First-principles data

DFT (r2SCAN) run on La2MgSiO6 in R-3 finished: energy above hull = 38 meV/atom, cohesive energy = 6.57 eV/atom, density = 6.40 g/cm³
r²SCAN+U+rVV10 run on RbHgMnCl5 in C2/c finished: energy above hull = 60 meV/atom, density = 3.76 g/cm³, formation energy with spin-orbit coupling = -1.434 eV/atom
DFT (r2SCAN) run on beta-lithium boronitride finished: energy above hull = 0.0 meV/atom, cohesive energy = 4.38 eV/atom, density = 1.78 g/cm³; vs expt.: density 1.74 g/cm³ (β, monoclinic, experimental density)
DFT (r2SCAN) run on AgGeIO6 in P-31c finished: energy above hull = 50 meV/atom, cohesive energy = 3.52 eV/atom, density = 5.78 g/cm³, formation energy with spin-orbit coupling = -0.725 eV/atom
r²SCAN+U run on YFeAs2O8 in I-4m2 finished: energy above hull = 95 meV/atom, density = 4.85 g/cm³
DFT (r2SCAN) run on CaSbF5 in P21/c finished: energy above hull = 14 meV/atom, cohesive energy = 4.51 eV/atom, density = 4.20 g/cm³, formation energy with spin-orbit coupling = -3.216 eV/atom
r²SCAN+U+rVV10 run on FeClF6 in P21 finished: energy above hull = 30 meV/atom, density = 2.99 g/cm³
r²SCAN+rVV10 run on C4H14N16O2 in P-1 finished: energy above hull = 263 meV/atom, cohesive energy = 4.15 eV/atom, density = 1.72 g/cm³
DFT (r2SCAN) run on IrPbBa2O6 in C2/m finished: energy above hull = 32 meV/atom, cohesive energy = 4.98 eV/atom, density = 8.03 g/cm³, formation energy with spin-orbit coupling = -1.849 eV/atom
r²SCAN+rVV10 run on Cs2CuNbS4 in Fddd finished: energy above hull = 0.0 meV/atom, cohesive energy = 4.39 eV/atom, density = 3.83 g/cm³
DFT (r2SCAN) run on Cd3ZnF8 in Pm-3m finished: energy above hull = 51 meV/atom, cohesive energy = 3.44 eV/atom, density = 6.21 g/cm³
r²SCAN+rVV10 run on C2H7CmO8S in P-1 finished: energy above hull = 33 meV/atom, cohesive energy = 4.68 eV/atom, density = 4.13 g/cm³, net moment = 7 μB per formula unit, formation energy with spin-orbit coupling = -1.421 eV/atom